Calculated properties

When the junction between GaAsP (P fraction 0.5) and In0.125Al0.125Ga0.75P on a (001) AlP substrate is calculated with HSE06+SOC, the conduction band discontinuity ΔEc (positive if higher in In0.125Al0.125Ga0.75P) is -0.094 eV, the valence band discontinuity ΔEv (positive if higher in GaAs0.5P0.5) is 0.383 eV, the computed bandgap of GaAs0.5P0.5 is 1.873 eV and the computed bandgap of In0.125Al0.125Ga0.75P is 2.162 eV.

We ran HSE06+SOC on the junction between InGaAs (In fraction 0.6875) and In0.6875Al0.125Ga0.1875As on a (001) In0.75Al0.25P substrate and found that its conduction band discontinuity ΔEc (positive if higher in In0.6875Al0.125Ga0.1875As) is 0.160 eV, its valence band discontinuity ΔEv (positive if higher in In0.6875Ga0.3125As) is 0.0737 eV, its computed bandgap of In0.6875Ga0.3125As is 0.501 eV and its computed bandgap of In0.6875Al0.125Ga0.1875As is 0.735 eV.